Calculated properties

r²SCAN run on GeO₈Zr₃ (Fmm2), (001) face finished: surface energy γ = 1.03 J/m^2